| Formula | Space group | Functional | Energy of mixing from Hg2SeTe and Hg2STe in the I-42d structure [meV/atom] |
|---|---|---|---|
| monoclinic Hg8SeS3Te4 | C2 | r2SCAN | 0.972 |